First-principles data

- La3Re2O9 [No. 2]: DFT-r2SCAN optical dielectric constant 6.10, lattice contribution to the permittivity ε_latt 19.3, real part of the refractive index 2.47, birefringence magnitude 0.219, reflectivity below the band gap 0.180, electronic polarisability 29.3 Å³ per formula unit
- Sr3GaRhO6(01-12) [No. 167], a half layer of SrGa termination above O, from the bulk band edges: DFT-HSE06 conduction band minimum below the vacuum level 0.13 eV
- amorphous Nb2O5, Sc on Nb's site, mean over sites, Fermi level at the valence band's top, against hcp Sc and bcc Nb: DFT-r2SCAN (remark: the same calculation in HSE06 failed its lab check; a learned potential made the glass) ΔE_f (charge state 0) 1.43 eV, ΔE_f (charge state -1) 2.90 eV, ΔE_f (charge state -2) 3.38 eV
- ZrVP [No. 62]: DFT-PBEsol compression modulus 193 GPa
- C17H13NO4 [No. 4]: r2SCAN+rVV10 a-axis electron effective mass 3.4 m₀, electron mass parallel to the b-axis 11 m₀
- Sr4PtI4 [No. 12]: r2SCAN+rVV10 number of electrons in occupied 5d states per Pt atom 9.6, DOS-weighted average of E − E_F over occupied Pt 5d states -3.03 eV, number of electrons in occupied 5p states per I atom 5.7, DOS-weighted average of E − E_F over occupied I 5p states -4.84 eV
- Nb4Pt5Sn5 [I-4]: DFT-r2SCAN ΔE_f -0.61 eV/atom
- Zr2Ni2Ge [No. 127]: DFT-r2SCAN L* 79, a* (CIELAB colour) -1, yellowness (b*) 0.00, chroma (C*_ab) 1
- Ga3Si2As3 [No. 160]: DD-r2SCANH with spin-orbit coupling difference between the lowest direct and fundamental band gaps (E_dir − E_g) in DD-r2SCANH 0.42 eV
- Ta10Nb [No. 12]: DFT-r2SCAN Re(ε) at 633 nm -4.4, dielectric loss factor ε″ at 633 nm wavelength 6.6
- CsNa2BO3 [No. 59], positive charge carriers (holes): r2SCAN+SOC largest ratio of power factor to scattering time at 300 K 19 ×10¹⁰ W/(m K² s), largest ratio of power factor to scattering time at 600 K 30 ×10¹⁰ W/(m K² s), largest ratio of power factor to scattering time at 900 K 30 ×10¹⁰ W/(m K² s)
- NaPtIn5 [No. 123]: DFT-r2SCAN reflectivity (450 nm) 70 %, reflectivity (550 nm) 78 %, reflectivity (633 nm) 76 %, reflectivity (650 nm) 75 %